First-principles data

| Compound | System | Method | Remark | n-SBH shift relative to the undoped interface [eV] |
|---|---|---|---|---|
| P_Si substitutional impurity at the TiSi(001)∥Si(111) interface | sheet concentration of 1.95×10¹⁴ atoms/cm² | hybrid DFT (HSE06) | an idealized interface; the same calculation in r2SCAN failed its lab check | -0.11 |
| Si-for-Ga substitution at the NiAl/GaAs interface, NiAl(001) ∥ GaAs(001) | sheet concentration of 0.78×10¹⁴ atoms/cm² | DFT (r2SCAN) | an idealized interface; this method failed its lab check on Si and Ge | -0.22 |
| interstitial hydrogen impurity at the interface between Pt(001) and GaN(0001) | sheet concentration of 1.42×10¹⁴ atoms/cm² | hybrid DFT (HSE06) | a coarse k-mesh; a lone dopant may differ; an idealized interface; the same calculation in r2SCAN failed its lab check on Si and Ge | -0.02 |
| H_i at the TiGe$_{2}$(010)/Ge(001) interface | sheet concentration of 1.24×10¹⁴ atoms/cm² | DFT (r2SCAN) | another sort of site lies lower; the Fermi level reaches a band edge; an idealized interface; this method failed its lab check | 0.01 |